Computed values

compound & symmetry & theory & remark & result \\
\hline
AgCu$_2$Sn & P$\bar{6}$m2 & PET-OMAD-S (machine-learned potential) & - & volume of the conventional unit cell (Z = 1) 69.11 Å³ \\
Ca4AlAs & P4/mmm & r2SCAN+D3(BJ) & - & volume of the conventional unit cell (Z = 1) 189.1 Å³ \\
RbNaHgF$_6$ & P312 & r²SCAN & - & volume of the conventional unit cell 174.6 Å³; number of formula units Z 1 \\
tetragonal TlInTe2 & I4/mcm & PET-OMAD-S (machine-learned potential) & - & volume of the conventional unit cell (16 atoms) 504.7 Å³ \\
hafnium germanate & P$\bar{4}$m2 & MACE-MPA-0 (machine-learned potential) & - & volume of the conventional unit cell 64.70 Å³; number of atoms in the cell 6 \\
Rb$_2$CuTaS$_4$ & Fddd & r²SCAN & - & volume of the conventional unit cell 1828 Å³; number of atoms in the cell 64 \\
ReMo$_3$Te$_8$ & Imm2 & rev-vdW-DF2 & - & volume of the conventional unit cell (24 atoms) 608.5 Å³ \\
TaVW$_2$B$_6$ & Amm2 & r²SCAN & - & volume of the conventional unit cell (20 atoms) 184.8 Å³ \\
V5Mn2Zn3 & P4/mmm & r²SCAN & - & volume of the conventional unit cell 138.4 Å³; number of formula units Z 1 \\
Hg2Bi & P6/mmm & PET-OMAD-S (machine-learned potential) & doubtful: it relaxed to a cell whose proportions differ from the given one's by over 8% & volume of the conventional unit cell (3 atoms) 75.48 Å³ \\
rock-salt magnesium monosulfide & Fm$\bar{3}$m & PBEsol & - & volume of the conventional unit cell 141.9 Å³; number of atoms in the cell 8 \\
Ge4SSeTe2 & Pm, monoclinic & rev-vdW-DF2 & - & volume of the conventional unit cell 203.7 Å³; number of formula units Z 1; volume per atom 25.47 Å³ \\
CuZn3Ti4N8 & P1 & r²SCAN & - & volume of the conventional unit cell (16 atoms) 189.9 Å³; volume per atom 11.87 Å³ \\
RuCoTi2Si8 (ruthenium cobalt titanium silicide) & P2/m, monoclinic & PET-OMat-S (machine-learned potential) & - & volume of the conventional unit cell 182.7 Å³; number of formula units Z 1 \\
Ba2PbSnSe6 & P4/mmm & PBEsol & - & volume of the conventional unit cell (Z = 1) 306.3 Å³; volume per atom 30.63 Å³ \\
Cu2CdSnSe2S2 & C2 & r²SCAN & - & volume of the conventional unit cell 364.6 Å³; number of formula units Z 2; volume per atom 22.79 Å³ \\